Q: What does r²SCAN give for Pb in the Mo matrix (T = 650 K)?
A: The GB segregation free energy is -1.435 eV, the strongest segregation energy is -1.705 eV and the solute misfit volume is 6.362 Å3.